Crystal & Symmetry & Theory & Magnetic moment [μ_B/atom] \\
\hline
Al$_{2}$ZnNi & Fm$\bar{3}$m, No. 225 & r2SCAN & 0.00 \\
Pd$_{2}$HgSe$_{3}$ & P$\bar{3}$m1, No. 164 & r2SCAN & 0.00 \\
RbNb3O4F2 & C2 & r2SCAN & 0.00 \\
Th$_{2}$Sb$_{3}$Se & P4mm, No. 99 & r2SCAN+rVV10 & 0.00 \\
BeMo & Cmcm, No. 63 & r2SCAN & 0.00 \\
Rh$_{4}$Mn$_{3}$As & R$\bar{3}$m, No. 166 & r2SCAN+rVV10 & 1.75 \\
PdRa$_{2}$TeO$_{6}$ & C2/m, No. 12 & r2SCAN & 0.00 \\
MnNi$_{3}$O$_{4}$ & Cmmm, No. 65 & r2SCAN+U & 0.00 \\
InAuZr$_{2}$ & I4/mmm, No. 139 & PBEsol & 0.00 \\
Na2CdS2 & Ibam & r2SCAN+rVV10 & 0.00 \\
yttrium metaborate & P6$_{3}$/m, No. 176 & r2SCAN & 0.00 \\
CsHgAlF6 & Imma & r2SCAN & 0.00 \\